Simulation summary

CrTi2MoN4 [P3m1], (11-20) surface, 5.6 Å film by PBEsol+DMFT => electronic specific-heat coefficient γ 24.968 mJ/(mol K²)
SrYCu10 [Pmmm] by DFT-r2SCAN => convex hull distance ΔE_hull 2 meV atom⁻¹, E_coh per atom 3.86 eV atom⁻¹, density of states at the Fermi level 0.46 per eV per atom, Sommerfeld parameter γ from the bare DOS at EF 12.8 mJ/(mol K²), density 7.45 g/cm^3
Ni4Rh [I4/m] by DFT-r2SCAN => convex hull distance ΔE_hull 0.0 meV atom⁻¹, E_coh per atom 4.81 eV atom⁻¹, density of states at the Fermi level 1.13 per eV per atom, Sommerfeld parameter γ from the bare DOS at EF 13.30 mJ/(mol K²), density 9.92 g/cm^3
Ba2Pt5Ag5 [Pmmm] by DFT-r2SCAN => convex hull distance ΔE_hull 28 meV atom⁻¹, E_coh per atom 4.33 eV atom⁻¹, density of states at the Fermi level 0.30 per eV per atom, Sommerfeld parameter γ from the bare DOS at EF 8.4 mJ/(mol K²), density 12.06 g/cm^3, formation energy per atom including spin-orbit coupling -0.401 eV atom⁻¹